First-principles data

At the r2SCAN+U level, PdNi2F6 in P-31m shows a rms displacement along one axis at 298 K (Ni) of 0.079 Å, a rms displacement along one axis at 298 K (Pd) of 0.073 Å and a rms displacement along one axis at 298 K (F) of 0.100 Å.

At the r2SCAN+rVV10 level, Ba3In2P4 in C2/c shows a rms displacement along one axis at 298 K (Ba) of 0.117 Å, a rms displacement along one axis at 298 K (In) of 0.098 Å and a rms displacement along one axis at 298 K (P) of 0.103 Å.

At the DFT (r2SCAN) level, RhSbS in P213 shows a rms displacement along one axis at 298 K (Rh) of 0.058 Å, a rms displacement along one axis at 298 K (Sb) of 0.062 Å and a rms displacement along one axis at 298 K (S) of 0.067 Å.

According to r2SCAN+rVV10, YI3 in R-3 has a rms displacement along one axis at 298 K (Y) of 0.145 Å and a rms displacement along one axis at 298 K (I) of 0.165 Å.

According to r2SCAN+rVV10, BaYCuTe2Se in Cmcm has a rms displacement along one axis at 298 K (Ba) of 0.106 Å, a rms displacement along one axis at 298 K (Y) of 0.093 Å, a rms displacement along one axis at 298 K (Cu) of 0.137 Å, a rms displacement along one axis at 298 K (Te) of 0.095 Å and a rms displacement along one axis at 298 K (Se) of 0.093 Å.

At the r2SCAN+U level, MgNiMn3O8 in R-3m shows a rms displacement along one axis at 298 K (Mg) of 0.078 Å, a rms displacement along one axis at 298 K (Ni) of 0.068 Å, a rms displacement along one axis at 298 K (Mn) of 0.058 Å and a rms displacement along one axis at 298 K (O) of 0.069 Å.

According to DFT (r2SCAN), cristobalite-type BAsO4 in I-4 has a rms displacement along one axis at 298 K (B) of 0.075 Å, a rms displacement along one axis at 298 K (As) of 0.067 Å and a rms displacement along one axis at 298 K (O) of 0.087 Å.

At the r2SCAN+U level, K2Ni3F8 in C2/m shows a rms displacement along one axis at 298 K (K) of 0.125 Å, a rms displacement along one axis at 298 K (Ni) of 0.097 Å and a rms displacement along one axis at 298 K (F) of 0.118 Å.

At the DFT (r2SCAN) level, VSr2O4Cl in Pbcm shows a rms displacement along one axis at 298 K (Sr) of 0.092 Å, a rms displacement along one axis at 298 K (V) of 0.075 Å, a rms displacement along one axis at 298 K (O) of 0.100 Å and a rms displacement along one axis at 298 K (Cl) of 0.140 Å.

At the r2SCAN+U level, NiMg3O4 in Pm-3m shows a rms displacement along one axis at 298 K (Mg) of 0.063 Å, a rms displacement along one axis at 298 K (Ni) of 0.058 Å and a rms displacement along one axis at 298 K (O) of 0.063 Å.

At the DFT (r2SCAN) level, Y2CuInS4 in Cmcm shows a rms displacement along one axis at 298 K (Y) of 0.087 Å, a rms displacement along one axis at 298 K (Cu) of 0.114 Å, a rms displacement along one axis at 298 K (In) of 0.197 Å and a rms displacement along one axis at 298 K (S) of 0.100 Å.

At the r2SCAN+U level, triclinic TiNaSi2O6 shows a rms displacement along one axis at 298 K (Na) of 0.116 Å, a rms displacement along one axis at 298 K (Ti) of 0.064 Å, a rms displacement along one axis at 298 K (Si) of 0.063 Å and a rms displacement along one axis at 298 K (O) of 0.083 Å.

At the r2SCAN+U level, FeEuTeO6 in P-31c shows a rms displacement along one axis at 298 K (Eu) of 0.074 Å, a rms displacement along one axis at 298 K (Fe) of 0.072 Å, a rms displacement along one axis at 298 K (Te) of 0.060 Å and a rms displacement along one axis at 298 K (O) of 0.085 Å.

At the DFT (r2SCAN) level, SnBeN2 in Pna2_1 shows a rms displacement along one axis at 298 K (Be) of 0.072 Å, a rms displacement along one axis at 298 K (Sn) of 0.059 Å and a rms displacement along one axis at 298 K (N) of 0.064 Å.

At the DFT (r2SCAN) level, Sr6YGa(BO3)6 in R-3 shows a rms displacement along one axis at 298 K (Sr) of 0.084 Å, a rms displacement along one axis at 298 K (Y) of 0.072 Å, a rms displacement along one axis at 298 K (Ga) of 0.068 Å, a rms displacement along one axis at 298 K (B) of 0.076 Å and a rms displacement along one axis at 298 K (O) of 0.091 Å.

According to r2SCAN+U, Cr3O4 in I41/amd has a rms displacement along one axis at 298 K (Cr) of 0.070 Å and a rms displacement along one axis at 298 K (O) of 0.069 Å.

According to DFT (r2SCAN), AlGeO3 in P-31m has a rms displacement along one axis at 298 K (Al) of 0.062 Å, a rms displacement along one axis at 298 K (Ge) of 0.056 Å and a rms displacement along one axis at 298 K (O) of 0.069 Å.

At the r2SCAN+rVV10 level, RbSb2 in C2/m shows a rms displacement along one axis at 298 K (Rb) of 0.180 Å and a rms displacement along one axis at 298 K (Sb) of 0.151 Å.

According to r2SCAN+rVV10, AgTlI2 in I4/mcm has a rms displacement along one axis at 298 K (Tl) of 0.197 Å, a rms displacement along one axis at 298 K (Ag) of 0.211 Å and a rms displacement along one axis at 298 K (I) of 0.155 Å.

According to r2SCAN+U, NbCrO4 in I4_1md has a rms displacement along one axis at 298 K (Cr) of 0.058 Å, a rms displacement along one axis at 298 K (Nb) of 0.068 Å and a rms displacement along one axis at 298 K (O) of 0.072 Å.

At the DFT (r2SCAN) level, Rh5Ta4Sb5 in I-4 shows a rms displacement along one axis at 298 K (Ta) of 0.060 Å, a rms displacement along one axis at 298 K (Rh) of 0.063 Å and a rms displacement along one axis at 298 K (Sb) of 0.067 Å.

At the DFT (r2SCAN) level, CaPdSeO6 in P312 shows a rms displacement along one axis at 298 K (Ca) of 0.080 Å, a rms displacement along one axis at 298 K (Pd) of 0.059 Å, a rms displacement along one axis at 298 K (Se) of 0.060 Å and a rms displacement along one axis at 298 K (O) of 0.081 Å.

At the r2SCAN+U level, TaFeBa4O8 in Cmmm shows a rms displacement along one axis at 298 K (Ba) of 0.081 Å, a rms displacement along one axis at 298 K (Fe) of 0.071 Å, a rms displacement along one axis at 298 K (Ta) of 0.059 Å and a rms displacement along one axis at 298 K (O) of 0.090 Å.

According to DFT (r2SCAN), double perovskite NbGaCa2O6 has a rms displacement along one axis at 298 K (Ca) of 0.083 Å, a rms displacement along one axis at 298 K (Ga) of 0.060 Å, a rms displacement along one axis at 298 K (Nb) of 0.055 Å and a rms displacement along one axis at 298 K (O) of 0.078 Å.

At the r2SCAN+rVV10 level, MoTiTe3F in P3m1 shows a rms displacement along one axis at 298 K (Ti) of 0.103 Å, a rms displacement along one axis at 298 K (Mo) of 0.075 Å, a rms displacement along one axis at 298 K (Te) of 0.087 Å and a rms displacement along one axis at 298 K (F) of 0.171 Å.

At the r2SCAN+U+rVV10 level, In2CrF5 in P-1 shows a rms displacement along one axis at 298 K (In) of 0.166 Å, a rms displacement along one axis at 298 K (Cr) of 0.108 Å and a rms displacement along one axis at 298 K (F) of 0.143 Å.

At the DFT (r2SCAN) level, hcp Ni in P63/mmc shows a rms displacement along one axis at 298 K (Ni) of 0.069 Å.

According to r2SCAN+U, CrSb3P6O24 in R3 has a rms displacement along one axis at 298 K (Cr) of 0.065 Å, a rms displacement along one axis at 298 K (Sb) of 0.060 Å, a rms displacement along one axis at 298 K (P) of 0.066 Å and a rms displacement along one axis at 298 K (O) of 0.099 Å.

At the DFT (r2SCAN) level, wurtz-stannite CdCu2SiSe4 shows a rms displacement along one axis at 298 K (Cu) of 0.135 Å, a rms displacement along one axis at 298 K (Cd) of 0.131 Å, a rms displacement along one axis at 298 K (Si) of 0.093 Å and a rms displacement along one axis at 298 K (Se) of 0.103 Å.

According to r2SCAN+U, Fe(TeO3)F in P21/c has a rms displacement along one axis at 298 K (Fe) of 0.079 Å, a rms displacement along one axis at 298 K (Te) of 0.078 Å, a rms displacement along one axis at 298 K (O) of 0.100 Å and a rms displacement along one axis at 298 K (F) of 0.099 Å.

According to DFT (r2SCAN), MgTeO4 in Cmmm has a rms displacement along one axis at 298 K (Mg) of 0.072 Å, a rms displacement along one axis at 298 K (Te) of 0.053 Å and a rms displacement along one axis at 298 K (O) of 0.075 Å.

According to DFT (r2SCAN), LiCs2AsO4 in Cmc2_1 has a rms displacement along one axis at 298 K (Cs) of 0.138 Å, a rms displacement along one axis at 298 K (Li) of 0.130 Å, a rms displacement along one axis at 298 K (As) of 0.105 Å and a rms displacement along one axis at 298 K (O) of 0.138 Å.